DFT results

Sc2TcOs intermetallic (space group #225)
functional: r2SCAN
unit cell volume: 266.2 Å³
number of formula units Z: 4

gallium aluminum nitride (GaAl6N7) (space group #160)
functional: PBEsol
unit cell volume (hexagonal axes, 42 atoms): 445.6 Å³

vanadium cobalt silicide (VCoSi) (space group #216)
functional: AM05
unit cell volume: 154.6 Å³
number of formula units Z: 4

PbHf4GeAs6 (space group #121)
functional: vdW-DF3-opt1
volume of the conventional unit cell: 468.1 Å³
number of atoms in the cell: 24